Q: What does r²SCAN with spin–orbit coupling give for Sr2Ga2F10·H2O (Cmce)?
A: The valence-band spin splitting is 0.00 meV, the spin-splitting parameter α of the valence band is 0.00 eV Å, the spin splitting ΔCB is 0.00 meV and the spin-splitting strength α in the conduction band is 0.00 eV Å.

Q: What does r²SCAN with spin–orbit coupling give for AgHg2PO4 (Pbam)?
A: The valence-band spin splitting is 0.00 meV, the spin-splitting parameter α of the valence band is 0.00 eV Å, the spin splitting ΔCB is 0.00 meV and the spin-splitting strength α in the conduction band is 0.00 eV Å.

Task: estimate the r²SCAN with spin–orbit coupling result for C12H12Cl4N2Pt (P-1, no. 2).
Answer: valence-band spin splitting 0.00 meV, spin-splitting parameter α of the valence band 0.00 eV Å, spin splitting ΔCB 0.00 meV and spin-splitting strength α in the conduction band 0.00 eV Å

Q: What does r²SCAN with spin–orbit coupling give for Cd2ZnO3 (Imm2, no. 44)?
A: The valence-band spin splitting is 2 meV, the spin-splitting parameter α of the valence band is 0.30 eV Å, the spin splitting ΔCB is 0.00 meV and the spin-splitting strength α in the conduction band is 0.12 eV Å.

Task: estimate the r²SCAN with spin–orbit coupling result for Cs2TiF6 (P-3m1, no. 164).
Answer: valence-band spin splitting 0.00 meV, spin-splitting parameter α of the valence band 0.00 eV Å, spin splitting ΔCB 0.00 meV and spin-splitting strength α in the conduction band 0.00 eV Å

Task: estimate the r²SCAN with spin–orbit coupling result for PbMgF6 (R-3, no. 148).
Answer: valence-band spin splitting 0.00 meV, spin-splitting parameter α of the valence band 0.00 eV Å, spin splitting ΔCB 0.00 meV and spin-splitting strength α in the conduction band 0.00 eV Å

Task: estimate the r²SCAN with spin–orbit coupling result for CaZnSnF6 (P312, no. 149).
Answer: valence-band spin splitting 0.00 meV, spin splitting ΔCB 0.00 meV and spin-splitting strength α in the conduction band 0.08 eV Å

Task: estimate the r²SCAN with spin–orbit coupling result for LaAgZnF6 (P42nm, no. 102).
Answer: valence-band spin splitting 2 meV and spin splitting ΔCB 0.00 meV